First-principles data

A neutral Y-on-Au antisite (YAu) in cubic YAuAgAl intermetallic [F4̄3m, cubic] (supercell size: 32 atoms) was studied in TPSS, where its D(E) averaged from about 0.4 eV below to about 0.4 eV above EF equals 0.408 states/eV per atom.